At the r2SCAN level, RaScF₅ [Cmcm, No. 63] shows a mean Bader atomic volume of radium of 25.6 Å³, a mean Bader atomic volume of scandium of 8.2 Å³ and a mean Bader atomic volume of fluorine of 13.3 Å³. According to r2SCAN, Cu₃₀Ni₂₃Zr₄₇ amorphous alloy (remark: a learned potential made the glass) has a mass density ρ_m of 7.511 g/cm^3, an average atomic coordination of 11.997, a mean bond length ⟨d⟩ of 2.867 Å and an energy of formation of -0.172 eV per atom. According to r2SCAN+rVV10, chalcopyrite LiInTe₂ (at T = 300 K) has a lattice thermal conductivity along the a axis of 4.0 W/m·K, a κ_lat (b axis) of 4.0 W/m·K and a lattice thermal conductivity along [001] of 5.3 W/m·K. When InP (F-43m) is measured, the C44 is 45.6 GPa (zincblende, 300 K). At the revPBE level, zinc blende InP [F4̄3m, No. 216] shows an elastic tensor component C33 of 82.8 GPa, an elastic tensor component C44 of 40.4 GPa and an elastic tensor component C66 of 40.4 GPa.